DFT results

According to anisotropic Eliashberg theory in PBEsol, Ga4Ni2Er3 [C2/m] has a Tc obtained by solving the anisotropic Eliashberg equations of 2.5 K.